Calculated properties

Rb4GaI5 (I4, no. 79) by HSE06 → computed band gap 4.1 eV
Ga2Al2Te5Se (Cm, no. 8) by rVV10 → computed band gap 0.6 eV
Y2GeO5 (C2/c, no. 15) by GW (G0W0@r2SCAN) → computed band gap 6.6 eV
GeAs2Te4 (R-3m, no. 166) by HSE06+D3 → computed band gap 0.2 eV
Zn2SiO4-III (Pnma, no. 62) by r²SCAN → computed band gap 3.4 eV [experimental value: Zn2SiO4 (willemite, R-3): band gap = 5.4 eV]
RbGdTe2O8 (C2/c, no. 15) by HSE06 → computed band gap 3.9 eV
Li2PtO2 (Immm, no. 71) by B3PW91 → computed band gap 3.7 eV
SrSbO2Cl (P21/m, no. 11) by HSE06 → computed band gap 4.5 eV
TbPO4 (I41/amd) by vdW-DF2 (remark: 4f levels left out) → computed band gap 5.5 eV
Pt3HgIn2 (P4/mmm, no. 123) by BEEF-vdW (remark: doubtful: it relaxed to a cell whose proportions differ from the given one's by over 8%) → computed band gap 0.0 eV
NbSn3S3Se5 (P3m1, no. 156), pressure: 1 GPa by LDA → computed band gap 0.0 eV
Ca2YTe3 (Immm, no. 71) by r2SCAN+rVV10 → computed band gap 0.0 eV